Crystal  Space group  measured  Theory  Result
Ba$_{2}$Ni$_{2}$Zn$_{7}$  P-1, No. 2  -  r²SCAN  convex hull distance ΔE$_{hull}$ 66 meV/atom; atomisation energy per atom 2.33 eV/atom; electronic DOS g(E$_{F}$) 0.44 per eV per atom; Sommerfeld parameter γ from the bare DOS at E$_{F}$ 11.6 mJ/(mol K²); ρ 6.25 g cm⁻³
PdPtAu  C2/m  -  r²SCAN  convex hull distance ΔE$_{hull}$ 54 meV/atom; atomisation energy per atom 4.42 eV/atom; electronic DOS g(E$_{F}$) 0.91 per eV per atom; Sommerfeld parameter γ from the bare DOS at E$_{F}$ 6.45 mJ/(mol K²); ρ 17.39 g cm⁻³; formation enthalpy with spin-orbit coupling -0.033 eV/atom
Y$_{2}$ScAl  Imm2, No. 44  -  r²SCAN  convex hull distance ΔE$_{hull}$ 41 meV/atom; atomisation energy per atom 4.19 eV/atom; electronic DOS g(E$_{F}$) 0.94 per eV per atom; Sommerfeld parameter γ from the bare DOS at E$_{F}$ 8.84 mJ/(mol K²); ρ 3.94 g cm⁻³
LiNbO3-type nickel(II) titanate (NiTiO3)  -  NiTiO3 (R-3): heat capacity = 99.25 J/(mol K) (298 K)  r²SCAN+U  C$_{V}$ at 50 K 7.0 J/(mol K); C$_{V}$ at 100 K 31.0 J/(mol K); C$_{V}$ at 200 K 72.5 J/(mol K); C$_{V}$ at 298 K 94.0 J/(mol K); C$_{V}$ at 600 K 115.5 J/(mol K); C$_{V}$ at 1000 K 121.0 J/(mol K)
La$_{6}$Ge$_{3}$SeS$_{2}$  C2/m, No. 12  -  r²SCAN+rVV10  convex hull distance ΔE$_{hull}$ 32 meV/atom; atomisation energy per atom 5.57 eV/atom; electronic DOS g(E$_{F}$) 0.19 per eV per atom; Sommerfeld parameter γ from the bare DOS at E$_{F}$ 5.3 mJ/(mol K²); ρ 5.75 g cm⁻³
BaMg6  Pnma  -  r²SCAN  convex hull distance ΔE$_{hull}$ 28 meV/atom; atomisation energy per atom 1.80 eV/atom; electronic DOS g(E$_{F}$) 0.45 per eV per atom; Sommerfeld parameter γ from the bare DOS at E$_{F}$ 7.35 mJ/(mol K²); ρ 2.42 g cm⁻³
Rb3Co(CN)6  P21/c  -  r²SCAN  phonon entropy at 50 K 74 J/(mol K); phonon entropy at 100 K 171 J/(mol K); phonon entropy at 200 K 320 J/(mol K); phonon entropy at 298 K 429 J/(mol K); phonon entropy at 600 K 653 J/(mol K); phonon entropy at 1000 K 834 J/(mol K)
PdVTe$_{5}$  Cmcm, No. 63  -  r²SCAN+rVV10  convex hull distance ΔE$_{hull}$ 92 meV/atom; atomisation energy per atom 3.42 eV/atom; electronic DOS g(E$_{F}$) 0.35 per eV per atom; Sommerfeld parameter γ from the bare DOS at E$_{F}$ 5.74 mJ/(mol K²); ρ 7.07 g cm⁻³; formation enthalpy with spin-orbit coupling -0.288 eV/atom